[HSE06 hybrid DFT] orthorhombic CoNi4Ir7 in Cmmm, orthorhombic: theoretical E_gap = 0.00 eV
[HSE06 hybrid DFT] monoclinic NbTe4Br in C2/c, monoclinic: theoretical E_gap = 0.69 eV